First-principles data

1. C20H10F6 in #15: r²SCAN+rVV10 E_hull 294 meV per atom, E_coh per atom 5.38 eV atom⁻¹, density 1.67 g/cm3
2. glassy Al–O (40 at.% Al and 60 at.% O), Br(O), averaged over sites: r²SCAN (remark: the same calculation in HSE06 failed its lab check; a learned potential made the glass) (+1/0) defect level above the top of the valence band 4.17 eV, (0/−1) defect level above the top of the valence band 3.78 eV, (+1/−1) defect level above the top of the valence band 3.97 eV
3. NaSbSe2 in #15: r²SCAN+rVV10 E_f -0.75 eV atom⁻¹
4. hcp technetium in #194: HSEsol bulk modulus B 361 GPa [expt.: bulk modulus = 281 GPa]
5. ZrCu5 on AlGaSb2 (001): r²SCAN specific interface energy γi 0.58 J/m²
6. Cs2RbPu3F12 in #166: r²SCAN E_f -3.65 eV atom⁻¹
7. glassy Na–Si–O (22.2 at.% Na, 22.2 at.% Si and 55.6 at.% O), Fe(Si), averaged over sites: r²SCAN (remark: the same calculation in HSE06 failed its lab check; a learned potential made the glass) (+1/0) defect level above the top of the valence band 0.16 eV, (0/−1) defect level above the top of the valence band 1.50 eV, (−1/−2) defect level above the top of the valence band 3.83 eV
8. rhombohedral tungsten disulphide, holes: HSE06 + SOC Seebeck coefficient at 600 K and a carrier concentration of 1e+18 cm⁻³ 522 μV K⁻¹, Seebeck coefficient at 600 K and a carrier concentration of 1e+19 cm⁻³ 326 μV K⁻¹, Seebeck coefficient at 600 K and a carrier concentration of 1e+20 cm⁻³ 146 μV K⁻¹, Seebeck coefficient at 600 K and a carrier concentration of 1e+21 cm⁻³ 63 μV K⁻¹
9. DyPtAu in #189, (30-32) surface plane: r²SCAN γ_surf 1.22 J/m²
10. Na2MnV2Se6 in #12: r²SCAN manganese site moment 3.60 μ_B, vanadium site moment 1.82 μ_B
11. C14H10CoN6O4 in #9: r²SCAN+rVV10 bulk modulus B 20 GPa
12. Ti10Ge3As3 in #189: r²SCAN (remark: metallic, and in good metals electrons carry most of the heat) ratio of bulk modulus to shear modulus 2.14, longitudinal sound velocity 6.09 km s⁻¹, transverse elastic wave velocity vt 3.27 km s⁻¹, average speed of sound 3.65 km s⁻¹, T_Debye 432 K, κL,min 1.1 W/(m·K)